DFT results

- Bi4GeTe7 (P-3m1, No. 164): r2SCAN+rVV10 volume of the unit cell 402.1 Å³, number of atoms in the cell 12, volume per atom 33.51 Å³
- CdCuKS2 (I-4m2, No. 119): MACE-MPA-0 (machine-learned potential) unit cell volume 234.4 Å³, number of formula units Z 2
- Ba2HfTiO6 (P4mm): r2SCAN meta-GGA unit cell volume 138.0 Å³, number of formula units Z 1
- Ti2Nb (I4/mmm): WC unit-cell volume 101.6 Å³, number of formula units Z 2
- Fe2O3 (P-3m1): r2SCAN+U volume of the conventional unit cell 443.2 Å³, number of atoms in the cell 40, volume per atom 11.08 Å³
- manganese(II) titanate-II: PET-OMat-S (machine-learned potential) unit-cell volume (hexagonal axes) 334.1 Å³, number of formula units Z 6
- Pd4Cu5Sn3 (P3m1): GGA-PBEsol volume of the unit cell 177.4 Å³, number of atoms in the cell 12, volume per atom 14.79 Å³
- Mg2PdO4 (Imma): r2SCAN+rVV10 volume of the conventional unit cell 302.7 Å³, number of formula units Z 4
- Hf2YB6 (P6/mmm, No. 191): mBEEF unit cell volume 93.47 Å³, number of atoms in the cell 9, volume per atom 10.39 Å³
- Ga3AsSb2 (P-4m2, No. 115): PET-OMAD-S (machine-learned potential) unit cell volume (Z = 2) 318.0 Å³, volume per atom 26.50 Å³
- MgCs2I2Br2 (I4/mmm, No. 139): GGA-PBEsol cell volume V 545.3 Å³, number of atoms in the cell 14
- HgIn2S4 (Fd-3m): r2SCAN+rVV10 volume of the conventional unit cell 1294 Å³, number of atoms in the cell 56